Computed values

Calculations on Cs4OsH6 [Im-3m] with HSE06 yield a calculated band gap of 0.0 eV.

With r2SCAN, we obtain for monoclinic K3Cr11S18 [C2/m, No. 12] a calculated band gap of 1.3 eV.

Calculations on tetragonal In2TeSe4 [I4/m, No. 87] with r2SCAN+rVV10 yield a volume of 28 Å³/atom.

With r2SCAN, we obtain for alpha-molybdenum disilicide a thermal expansion at 300 K (a) of 6.5 ppm/K, a thermal expansion at 300 K (b) of 6.5 ppm/K and a thermal expansion at 300 K (c) of 7.1 ppm/K. In the lab, MoSi2 (I4/mmm) shows a linear thermal expansion coefficient of 8.25 10⁻⁶/K (tetragonal, in the basal plane, 293 to 1343 K) and a linear thermal expansion coefficient of 9.4 10⁻⁶/K (along c).

With r2SCAN+U, we obtain for Ba2FeWO6 [R-3m] a sizes of spin moments (with spin-orbit coupling, Fe) of 3.46 μB.

Calculations on Rb2Pt2Ge [P-3m1] (no spin) with optB86b-vdW yield a volume of 35 Å³/atom.

With r2SCAN with HSE06 band edges, we obtain for Zr_i in ordered Hf0.5Zr0.5O2 [P-1, No. 2] (remark: further charges may be stable) a transition level above valence band (+4/+3) of 2.79 eV, a transition level below conduction band (+4/+3) of 2.59 eV, a transition level above valence band (+3/+2) of 3.51 eV, a transition level below conduction band (+3/+2) of 1.87 eV, a transition level above valence band (+2/+1) of 3.88 eV and a transition level below conduction band (+2/+1) of 1.50 eV.

With r2SCAN, we obtain for monoclinic La2Co2Zn2C [C2/m, No. 12] a field gradient Vzz (La) of 4.81 ×10²¹ V/m², a field gradient's asymmetry (La) of 0.04, a quadrupole coupling size (La) of 24.0 MHz, a highest NQR line (La) of 5.14 MHz, a field gradient Vzz (Co) of -1.92 ×10²¹ V/m² and a field gradient's asymmetry (Co) of 0.63.

Calculations on monoclinic AgCdO2 [C2/m, No. 12] with r2SCAN yield a bulk over shear modulus of 3.70, a longitudinal sound speed of 4.63 km/s, a transverse sound speed of 2.06 km/s, a mean sound speed of 2.33 km/s, a Debye temperature of 295 K and a minimum lattice thermal conductivity of 0.88 W/(m K).

With r2SCAN, we obtain for Ni3VTe2Se2 [Cmm2] a magnetisation of 0.18 T and a spin polarisation at Fermi level of -26 %.

Calculations on Ca3SiO5 [P63mc] with r2SCAN yield a largest shear thickness coupling k2 of 7.1 %, a largest clamped film e31f of 1.02 C/m² and a largest harvesting figure of 8.2 GPa.

Calculations on orthorhombic Mg2Ag7ZnSb2 [Cmmm, No. 65] with r2SCAN yield a width of hyperbolic range of 0.00 eV and a mean interband ε2 from 800 to 2500 nm of 38.

With r2SCAN+rVV10, we obtain for thulium oxide (110) (Ia-3) covered by zirconia(100) (P4_2/nmc) a work of separation of 3.29 J/m², a shortest distance across of 2.08 Å and an interface dipole of 0.88 eV.

With r2SCAN+rVV10, we obtain for indium antimonide (111)A (F-43m) covered by LSO(11-1) (C2/c) a work of separation of 0.71 J/m² and a shortest distance across of 2.31 Å.

Calculations on orthorhombic BaCaAuSi3 [Fmmm, No. 69] with r2SCAN yield a colour CIELAB (L*) of 72, a colour CIELAB (a*) of -3, a colour CIELAB (b*) of 0.00 and a colour CIELAB (C*) of 3.

Calculations on monoclinic Pr3RuI3 [P2_1/m, No. 11] with r2SCAN+rVV10 yield a states at the Fermi level of 0.099 per eV per atom.

Calculations on tetragonal Ag4Zn4Ga [I4/mmm, No. 139] with r2SCAN yield a nearest neighbours (Zn–Zn) of 2.71 Å and a nearest neighbours (Ag–Ga) of 2.77 Å.

With r2SCAN, we obtain for orthorhombic Sr4AgZn3 [Pmm2, No. 25] an elastic constant (C44) of 13.0 GPa, an elastic constant (C55) of 14.5 GPa and an elastic constant (C66) of 10.9 GPa.

Calculations on hexagonal HoAl3C3 [P6_3/mmc, No. 194] with r2SCAN yield a mean electronic permittivity of 10.19.

With r2SCAN+rVV10, we obtain for monoclinic NpHBr6 [C2/m, No. 12] a hole mass (at 10° from [101]) of 1.2 m_e, a hole mass (along b) of 2.2 m_e and a hole mass (at 10° from [10−1]) of 12 m_e.

Calculations on orthorhombic CsBaVS4 [Pnma, No. 62] with HSE06 yield an electronic permittivity of 4.46, a refractive index of 2.11, a birefringence of 0.079, a reflectance below the gap of 0.128 and an electronic polarisability of 25.8 Å³ per formula unit.

Calculations on electrons in ScAl7N8 [Cm] with HSE06 with spin–orbit coupling yield a highest power factor over relaxation time (with a coefficient of at least 100 microvolt per K, 300 K) of 2.3 ×10¹⁰ W/(m K² s) and a highest power factor over relaxation time (with a coefficient of at least 100 microvolt per K, 600 K) of 6.7 ×10¹⁰ W/(m K² s).

With r2SCAN, we obtain for orthorhombic LiEr4Ge4 [Pnma, No. 62] a bulk modulus of 78 GPa.

Calculations on Ba2SrWO6 [P21/c] with r2SCAN yield an electron density of states mass of 1.1 m_e, an effective density of conduction states at 300 K of 3e+19 per cm³, a distance to the next conduction band of 0.00 eV, a hole mass of 5.4 m_e, a hole density of states mass of 7.0 m_e and an effective density of valence states at 300 K of 4.7e+20 per cm³.